r2SCAN predicts that SrBi2Sb2O9 (space group I4/mmm) has a density-of-states mass of the electrons of 0.52 mₑ, an electron mass in the lightest direction of 0.31 mₑ, an electron mass in the heaviest direction of 2.12 mₑ, an electrons' distance to the next band at their edge of 1.45 eV, a density-of-states mass of the holes of 4.26 mₑ and a hole mass in the lightest direction of 1.50 mₑ.
r2SCAN predicts that KFeS2 (space group C2/c) has a density-of-states mass of the electrons of 5.89 mₑ, an electron mass in the lightest direction of 2.23 mₑ, an electron mass in the heaviest direction of 24.12 mₑ, an electrons' distance to the next band at their edge of 0.12 eV, a density-of-states mass of the holes of 2.30 mₑ and a hole mass in the lightest direction of 0.76 mₑ.
r2SCAN+rVV10 gives GaSn2I5 (space group I4/mcm, tetragonal) a density-of-states mass of the electrons of 0.84 mₑ, an electron mass in the lightest direction of 0.22 mₑ, an electron mass in the heaviest direction of 49.89 mₑ, an electrons' distance to the next band at their edge of 0.81 eV, a density-of-states mass of the holes of 3.82 mₑ and a hole mass in the lightest direction of 0.98 mₑ.
r2SCAN gives β-TeO3 a density-of-states mass of the electrons of 0.575 mₑ, an electron mass in the lightest direction of 0.458 mₑ, an electron mass in the heaviest direction of 0.681 mₑ, an electrons' distance to the next band at their edge of 5.00 eV, a density-of-states mass of the holes of 9.329 mₑ and a hole mass in the lightest direction of 2.575 mₑ.